Computed values

HSE12 predicts that tetragonal F5 Hg1 Rb2 (space group P4/mmm, no. 123) has a volume of the unit cell of 172.6 Å³, a number of formula units Z of 1 and a volume per atom of 21.58 Å³.
PBEsol predicts that cubic Mo4 Ni3 Rh1 Ti8 (space group Pm3̄m, no. 221) has a volume of the unit cell of 227.2 Å³ and a number of formula units Z of 1.
r²SCAN+D3(BJ) predicts that monoclinic Sb1 Se2 (space group C2/m, no. 12) has a volume of the unit cell (24 atoms) of 655.2 Å³.
r²SCAN+U predicts that orthorhombic Mo1 O4 Sc1 (space group Pbcn, no. 60) has a volume of the unit cell of 277.0 Å³, a number of formula units Z of 4 and a volume per atom of 11.54 Å³.
r²SCAN+U gives NaV2O4 (space group C2/c) a volume of the unit cell of 332.6 Å³ and a number of atoms in the cell of 28.
MACE-MPA-0 (machine-learned potential) predicts that MnFe2ZnN (space group P4/mmm) has a volume of the unit cell of 55.20 Å³ and a number of atoms in the cell of 5.
r²SCAN+D4 predicts that tetragonal Ce1 Cu2 Si2 (space group I4/mmm, no. 139) has a volume of the unit cell (Z = 2) of 162.0 Å³.
r2SCAN gives monoclinic Np1 O6 Sr2 Y1 (space group P2₁/c, no. 14) a volume of the unit cell (20 atoms) of 304.8 Å³.
r²SCAN+rVV10 predicts that Al2Te5 (space group C2/c) has a volume of the unit cell of 3838 Å³ and a number of atoms in the cell of 112.
PBEsol gives rhombohedral Ag1 Cl6 Li1 Mn1 Pb1 (space group R3, no. 146) a volume of the unit cell (hexagonal axes) of 724.8 Å³ and a number of formula units Z of 3.
r²SCAN+rVV10 gives BaPt2Al2 (space group P4/nmm) a volume of the unit cell (Z = 2) of 207.6 Å³.
r2SCAN predicts that orthorhombic Au1 Mn1 Pt1 (space group Imm2, no. 44) has a volume of the unit cell (6 atoms) of 94.98 Å³.